Computed values

When C7H7Cl2NO2S [P-1] is calculated with r²SCAN+rVV10, the N-site V<sub>zz</sub> is -9.90 ×10²¹ V/m², the asymmetry parameter η of the N EFG tensor is 0.35, the magnitude of e²qQ/h at the N site is 4.89 MHz, the N NQR frequency ν<sub>NQR</sub> (highest line) is 4.10 MHz, the S-site V<sub>zz</sub> is 5.16 ×10²¹ V/m² and the asymmetry parameter η of the S EFG tensor is 0.36.
When Y<sub>4</sub>Ni<sub>3</sub>Ga<sub>16</sub> [P4/mmm] is calculated with r2SCAN, the Y-site V<sub>zz</sub> is 2.66 ×10²¹ V/m² and the asymmetry parameter η of the Y EFG tensor is 0.81.
When CmCO [C2/m] is calculated with r2SCAN, the C-site V<sub>zz</sub> is -6.43 ×10²¹ V/m², the asymmetry parameter η of the C EFG tensor is 0.02, the O-site V<sub>zz</sub> is -0.84 ×10²¹ V/m², the asymmetry parameter η of the O EFG tensor is 0.42, the magnitude of e²qQ/h at the O site is 0.523 MHz and the O NQR frequency ν<sub>NQR</sub> (highest line) is 0.152 MHz.
When Mg<sub>3</sub>Ga<sub>3</sub>Al [C2/m] is calculated with r2SCAN, the Al-site V<sub>zz</sub> is 0.93 ×10²¹ V/m², the asymmetry parameter η of the Al EFG tensor is 0.88, the magnitude of e²qQ/h at the Al site is 3.29 MHz and the Al NQR frequency ν<sub>NQR</sub> (highest line) is 0.889 MHz.
We ran r2SCAN on AgGaSn [P4/nmm] and found that its Ag-site V<sub>zz</sub> is -3.48 ×10²¹ V/m², its asymmetry parameter η of the Ag EFG tensor is 0.00, its Ga-site V<sub>zz</sub> is 2.08 ×10²¹ V/m², its asymmetry parameter η of the Ga EFG tensor is 0.00, its magnitude of e²qQ/h at the Ga site is 8.59 MHz and its Ga NQR frequency ν<sub>NQR</sub> (highest line) is 4.30 MHz.
We ran r2SCAN on Ba<sub>6</sub>SrZr(BO<sub>3</sub>)<sub>6</sub> [R-3] and found that its Ba-site V<sub>zz</sub> is -12.9 ×10²¹ V/m², its asymmetry parameter η of the Ba EFG tensor is 0.69, its magnitude of e²qQ/h at the Ba site is 73.7 MHz, its Ba NQR frequency ν<sub>NQR</sub> (highest line) is 39.7 MHz, its Sr-site V<sub>zz</sub> is -3.51 ×10²¹ V/m² and its asymmetry parameter η of the Sr EFG tensor is 0.00.
When Mg3Ag4Ga [Immm] is calculated with r2SCAN, the Ga-site V<sub>zz</sub> is -0.53 ×10²¹ V/m², the asymmetry parameter η of the Ga EFG tensor is 0.23, the magnitude of e²qQ/h at the Ga site is 2.20 MHz and the Ga NQR frequency ν<sub>NQR</sub> (highest line) is 1.11 MHz.
We ran r²SCAN+U on Ba<sub>3</sub>CoMn<sub>2</sub>O<sub>9</sub> [C2/m] and found that its Co-site V<sub>zz</sub> is -13.4 ×10²¹ V/m², its asymmetry parameter η of the Co EFG tensor is 0.63, its magnitude of e²qQ/h at the Co site is 136 MHz, its Co NQR frequency ν<sub>NQR</sub> (highest line) is 28.0 MHz, its Mn-site V<sub>zz</sub> is -0.52 ×10²¹ V/m² and its asymmetry parameter η of the Mn EFG tensor is 0.43.
We ran r2SCAN on Ca<sub>3</sub>Cu<sub>2</sub>Si<sub>4</sub> [C2/m] and found that its Cu-site V<sub>zz</sub> is 5.36 ×10²¹ V/m², its asymmetry parameter η of the Cu EFG tensor is 0.41, its magnitude of e²qQ/h at the Cu site is 28.5 MHz and its Cu NQR frequency ν<sub>NQR</sub> (highest line) is 14.7 MHz.
We ran r2SCAN on ordered Hf<sub>0.5</sub>Zr<sub>4.5</sub>In [P4/mmm] and found that its Hf-site V<sub>zz</sub> is -10.5 ×10²¹ V/m², its asymmetry parameter η of the Hf EFG tensor is 0.00, its magnitude of e²qQ/h at the Hf site is 855 MHz, its Hf NQR frequency ν<sub>NQR</sub> (highest line) is 183 MHz, its In-site V<sub>zz</sub> is 2.58 ×10²¹ V/m² and its asymmetry parameter η of the In EFG tensor is 0.00.
When MgMnAu4 [P4/mmm] is calculated with r2SCAN, the Mg-site V<sub>zz</sub> is 0.21 ×10²¹ V/m², the asymmetry parameter η of the Mg EFG tensor is 0.00, the magnitude of e²qQ/h at the Mg site is 0.995 MHz and the Mg NQR frequency ν<sub>NQR</sub> (highest line) is 0.298 MHz.
We ran r2SCAN on zircon-type erbium orthovanadate and found that its V-site V<sub>zz</sub> is -4.07 ×10²¹ V/m², its asymmetry parameter η of the V EFG tensor is 0.00, its magnitude of e²qQ/h at the V site is 5.11 MHz, its V NQR frequency ν<sub>NQR</sub> (highest line) is 1.10 MHz, its O-site V<sub>zz</sub> is 1.94 ×10²¹ V/m² and its asymmetry parameter η of the O EFG tensor is 0.76.
When CaAlSi [P6<sub>3</sub>/mmc] is calculated with r2SCAN, the Al-site V<sub>zz</sub> is 1.57 ×10²¹ V/m², the asymmetry parameter η of the Al EFG tensor is 0.00, the magnitude of e²qQ/h at the Al site is 5.56 MHz, the Al NQR frequency ν<sub>NQR</sub> (highest line) is 1.67 MHz, the Si-site V<sub>zz</sub> is -0.10 ×10²¹ V/m² and the asymmetry parameter η of the Si EFG tensor is 0.00.
When K<sub>2</sub>BaUI<sub>8</sub> [P2/m] is calculated with r²SCAN+U, the K-site V<sub>zz</sub> is 1.22 ×10²¹ V/m², the asymmetry parameter η of the K EFG tensor is 0.19, the magnitude of e²qQ/h at the K site is 1.78 MHz, the K NQR frequency ν<sub>NQR</sub> (highest line) is 0.895 MHz, the Ba-site V<sub>zz</sub> is -12.5 ×10²¹ V/m² and the asymmetry parameter η of the Ba EFG tensor is 0.59.
When Hf<sub>4</sub>CuAlN<sub>2</sub> [P-6m2] is calculated with r2SCAN, the Cu-site V<sub>zz</sub> is -9.43 ×10²¹ V/m², the asymmetry parameter η of the Cu EFG tensor is 0.00, the magnitude of e²qQ/h at the Cu site is 50.2 MHz, the Cu NQR frequency ν<sub>NQR</sub> (highest line) is 25.1 MHz, the Al-site V<sub>zz</sub> is -4.54 ×10²¹ V/m² and the asymmetry parameter η of the Al EFG tensor is 0.00.
When ScZr2ZnO [P4/mmm] is calculated with r2SCAN, the Sc-site V<sub>zz</sub> is -2.89 ×10²¹ V/m², the asymmetry parameter η of the Sc EFG tensor is 0.00, the magnitude of e²qQ/h at the Sc site is 15.4 MHz, the Sc NQR frequency ν<sub>NQR</sub> (highest line) is 3.29 MHz, the Zr-site V<sub>zz</sub> is 4.79 ×10²¹ V/m² and the asymmetry parameter η of the Zr EFG tensor is 0.40.